Within r2SCAN+rVV10, rock-salt CuCl is found to have a magnetic moment of 0.00 μB/formula unit. NaCoTiO4 in Pnma, No. 62 was studied in PBE+U, where its net moment per formula unit equals 0.00 μB. ZrMn3FePt5 in Pm, No. 6 was studied in DFT (r2SCAN), where its total moment μ_tot equals 0.00 μB per formula unit. Co3S4 in Fd-3m, No. 227 was studied in rVV10 (remark: in its own antiferromagnetic order), where its magnetic moment per formula unit equals 0.00 μB.